{"compound": "rhombohedral CoFe4", "space_group": "R-3m", "method": "r²SCAN", "iron 3d density of states at the Fermi energy per eV per iron atom": 0.33, "cobalt 3d density of states at the Fermi energy per eV per cobalt atom": 0.13}
{"compound": "monoclinic CsPbTl", "space_group": "Cm", "method": "r²SCAN", "thallium 6s density of states at the Fermi energy per eV per thallium atom": 0.033, "thallium 6p density of states at the Fermi energy per eV per thallium atom": 0.64, "lead 6s density of states at the Fermi energy per eV per lead atom": 0.016, "lead 6p density of states at the Fermi energy per eV per lead atom": 0.37}
{"compound": "orthorhombic AcMn2O6Tl", "space_group": "Imm2", "method": "r2SCAN+U", "thallium 6s density of states at the Fermi energy per eV per thallium atom": 0.36, "thallium 6p density of states at the Fermi energy per eV per thallium atom": 0.030, "manganese 3d density of states at the Fermi energy per eV per manganese atom": 0.24, "actinium 6d density of states at the Fermi energy per eV per actinium atom": 0.015, "actinium 5f density of states at the Fermi energy per eV per actinium atom": 0.006, "oxygen 2p density of states at the Fermi energy per eV per oxygen atom": 0.13}
{"compound": "cubic EuRh2", "space_group": "Fd-3m", "method": "r²SCAN", "europium 5d density of states at the Fermi energy per eV per europium atom": 0.18, "europium 4f density of states at the Fermi energy per eV per europium atom": 2.43, "rhodium 4d density of states at the Fermi energy per eV per rhodium atom": 1.15}
{"compound": "orthorhombic PtSc3", "space_group": "Cmcm", "method": "r²SCAN", "scandium 3d density of states at the Fermi energy per eV per scandium atom": 0.87, "platinum 5d density of states at the Fermi energy per eV per platinum atom": 0.12}
{"compound": "CeNiRuGe2", "space_group": "P4/nmm", "method": "r²SCAN", "cerium 5d density of states at the Fermi energy per eV per cerium atom": 0.47, "cerium 4f density of states at the Fermi energy per eV per cerium atom": 1.17, "nickel 3d density of states at the Fermi energy per eV per nickel atom": 0.35, "ruthenium 4d density of states at the Fermi energy per eV per ruthenium atom": 0.46, "germanium 4s density of states at the Fermi energy per eV per germanium atom": 0.026, "germanium 4p density of states at the Fermi energy per eV per germanium atom": 0.25}
{"compound": "orthorhombic IrPtW", "space_group": "Imm2", "method": "r²SCAN", "tungsten 5d density of states at the Fermi energy per eV per tungsten atom": 0.61, "iridium 5d density of states at the Fermi energy per eV per iridium atom": 0.46, "platinum 5d density of states at the Fermi energy per eV per platinum atom": 0.33}
{"compound": "orthorhombic Ga3Pd", "space_group": "Pnma", "method": "r²SCAN", "palladium 4d density of states at the Fermi energy per eV per palladium atom": 0.20, "gallium 4s density of states at the Fermi energy per eV per gallium atom": 0.11, "gallium 4p density of states at the Fermi energy per eV per gallium atom": 0.19}
{"compound": "tetragonal Ag4AlGa3Sr2", "space_group": "P-4m2", "method": "r²SCAN", "strontium 4d density of states at the Fermi energy per eV per strontium atom": 0.53, "silver 4d density of states at the Fermi energy per eV per silver atom": 0.070, "gallium 4s density of states at the Fermi energy per eV per gallium atom": 0.043, "gallium 4p density of states at the Fermi energy per eV per gallium atom": 0.67, "aluminum 3p density of states at the Fermi energy per eV per aluminum atom": 0.48}
{"compound": "tetragonal IrMn4Ti5", "space_group": "P4/mmm", "method": "r²SCAN", "titanium 3d density of states at the Fermi energy per eV per titanium atom": 0.43, "manganese 3d density of states at the Fermi energy per eV per manganese atom": 0.84, "iridium 5d density of states at the Fermi energy per eV per iridium atom": 0.13}
{"compound": "CaGdPd4In2", "space_group": "P-6m2", "method": "r²SCAN", "calcium 3d density of states at the Fermi energy per eV per calcium atom": 0.32, "gadolinium 5d density of states at the Fermi energy per eV per gadolinium atom": 0.74, "gadolinium 4f density of states at the Fermi energy per eV per gadolinium atom": 0.033, "palladium 4d density of states at the Fermi energy per eV per palladium atom": 0.18, "indium 5s density of states at the Fermi energy per eV per indium atom": 0.059, "indium 5p density of states at the Fermi energy per eV per indium atom": 0.71}
{"compound": "Zr6NbPd5", "space_group": "Immm", "method": "r²SCAN", "zirconium 4d density of states at the Fermi energy per eV per zirconium atom": 1.24, "niobium 4d density of states at the Fermi energy per eV per niobium atom": 0.58, "palladium 4d density of states at the Fermi energy per eV per palladium atom": 0.36}
{"compound": "orthorhombic Ag2Ca6In", "space_group": "Immm", "method": "r²SCAN", "calcium 3d density of states at the Fermi energy per eV per calcium atom": 0.53, "silver 4d density of states at the Fermi energy per eV per silver atom": 0.027, "indium 5s density of states at the Fermi energy per eV per indium atom": 0.016, "indium 5p density of states at the Fermi energy per eV per indium atom": 0.82}
{"compound": "tetragonal Cu2NiPt9", "space_group": "P4/mmm", "method": "r²SCAN", "nickel 3d density of states at the Fermi energy per eV per nickel atom": 1.27, "platinum 5d density of states at the Fermi energy per eV per platinum atom": 0.77, "copper 3d density of states at the Fermi energy per eV per copper atom": 0.22}
{"compound": "Sc10RuZn3", "space_group": "P63/mmc", "method": "r²SCAN", "scandium 3d density of states at the Fermi energy per eV per scandium atom": 0.76, "ruthenium 4d density of states at the Fermi energy per eV per ruthenium atom": 0.16, "zinc 3d density of states at the Fermi energy per eV per zinc atom": 0.013}
{"compound": "tetragonal Au4CuSi3Sr2", "space_group": "P-4m2", "method": "r²SCAN", "strontium 4d density of states at the Fermi energy per eV per strontium atom": 0.35, "copper 3d density of states at the Fermi energy per eV per copper atom": 0.079, "gold 5d density of states at the Fermi energy per eV per gold atom": 0.11, "silicon 3p density of states at the Fermi energy per eV per silicon atom": 0.47}
{"compound": "tetragonal GeHoTi", "space_group": "P4/nmm", "method": "r²SCAN", "holmium 5d density of states at the Fermi energy per eV per holmium atom": 0.51, "titanium 3d density of states at the Fermi energy per eV per titanium atom": 0.46, "germanium 4s density of states at the Fermi energy per eV per germanium atom": 0.004, "germanium 4p density of states at the Fermi energy per eV per germanium atom": 0.096}
{"compound": "hexagonal IrMg2Sb", "space_group": "P63/mmc", "method": "r²SCAN", "iridium 5d density of states at the Fermi energy per eV per iridium atom": 0.24, "antimony 5s density of states at the Fermi energy per eV per antimony atom": 0.018, "antimony 5p density of states at the Fermi energy per eV per antimony atom": 0.30}
{"compound": "cubic holmium hexaboride", "space_group": "Pm-3m", "method": "r²SCAN", "holmium 5d density of states at the Fermi energy per eV per holmium atom": 0.37, "boron 2p density of states at the Fermi energy per eV per boron atom": 0.059}
{"compound": "orthorhombic Co2IrNi5", "space_group": "Immm", "method": "r²SCAN", "cobalt 3d density of states at the Fermi energy per eV per cobalt atom": 0.98, "nickel 3d density of states at the Fermi energy per eV per nickel atom": 1.01, "iridium 5d density of states at the Fermi energy per eV per iridium atom": 1.22}
{"compound": "tetragonal AlCa2Ir3Si4", "space_group": "P-4m2", "method": "r²SCAN", "calcium 3d density of states at the Fermi energy per eV per calcium atom": 0.37, "iridium 5d density of states at the Fermi energy per eV per iridium atom": 0.58, "aluminum 3p density of states at the Fermi energy per eV per aluminum atom": 0.20, "silicon 3p density of states at the Fermi energy per eV per silicon atom": 0.41}
{"compound": "Sr2Mg3", "space_group": "Cmce", "method": "r²SCAN", "strontium 4d density of states at the Fermi energy per eV per strontium atom": 0.99}
{"compound": "monoclinic AgMg17Zn11", "space_group": "Cm", "method": "r²SCAN", "silver 4d density of states at the Fermi energy per eV per silver atom": 0.031, "zinc 3d density of states at the Fermi energy per eV per zinc atom": 0.006}
{"compound": "rhombohedral Cu2IrSr", "space_group": "R3m", "method": "r²SCAN", "strontium 4d density of states at the Fermi energy per eV per strontium atom": 0.13, "iridium 5d density of states at the Fermi energy per eV per iridium atom": 0.75, "copper 3d density of states at the Fermi energy per eV per copper atom": 0.21}
{"compound": "triclinic AgCa8Ni2", "space_group": "P-1", "method": "r²SCAN", "calcium 3d density of states at the Fermi energy per eV per calcium atom": 0.57, "nickel 3d density of states at the Fermi energy per eV per nickel atom": 0.37, "silver 4d density of states at the Fermi energy per eV per silver atom": 0.030}
{"compound": "monoclinic FeNbPt3", "space_group": "C2/c", "method": "r²SCAN", "niobium 4d density of states at the Fermi energy per eV per niobium atom": 0.75, "iron 3d density of states at the Fermi energy per eV per iron atom": 0.80, "platinum 5d density of states at the Fermi energy per eV per platinum atom": 0.28}
{"compound": "Ti3Au4Al2", "space_group": "P-3m1", "method": "r²SCAN", "titanium 3d density of states at the Fermi energy per eV per titanium atom": 0.89, "gold 5d density of states at the Fermi energy per eV per gold atom": 0.089, "aluminum 3p density of states at the Fermi energy per eV per aluminum atom": 0.19}
{"compound": "cubic PtRhSr2Zn6", "space_group": "Fm-3m", "method": "r²SCAN", "strontium 4d density of states at the Fermi energy per eV per strontium atom": 0.53, "rhodium 4d density of states at the Fermi energy per eV per rhodium atom": 0.29, "platinum 5d density of states at the Fermi energy per eV per platinum atom": 0.14, "zinc 3d density of states at the Fermi energy per eV per zinc atom": 0.004}
{"compound": "DyCuGe", "space_group": "P63mc", "method": "r²SCAN", "dysprosium 5d density of states at the Fermi energy per eV per dysprosium atom": 0.27, "copper 3d density of states at the Fermi energy per eV per copper atom": 0.057, "germanium 4s density of states at the Fermi energy per eV per germanium atom": 0.004, "germanium 4p density of states at the Fermi energy per eV per germanium atom": 0.081}
{"compound": "orthorhombic CoSiTb", "space_group": "Pnma", "method": "r²SCAN", "terbium 5d density of states at the Fermi energy per eV per terbium atom": 0.50, "cobalt 3d density of states at the Fermi energy per eV per cobalt atom": 0.76, "silicon 3p density of states at the Fermi energy per eV per silicon atom": 0.33}
{"compound": "cubic Cu4MnSc", "space_group": "F-43m", "method": "r²SCAN", "scandium 3d density of states at the Fermi energy per eV per scandium atom": 0.80, "manganese 3d density of states at the Fermi energy per eV per manganese atom": 0.52, "copper 3d density of states at the Fermi energy per eV per copper atom": 0.16}
{"compound": "orthorhombic Ge3PdY2", "space_group": "Fmmm", "method": "r²SCAN", "yttrium 4d density of states at the Fermi energy per eV per yttrium atom": 0.82, "palladium 4d density of states at the Fermi energy per eV per palladium atom": 0.21, "germanium 4s density of states at the Fermi energy per eV per germanium atom": 0.018, "germanium 4p density of states at the Fermi energy per eV per germanium atom": 0.18}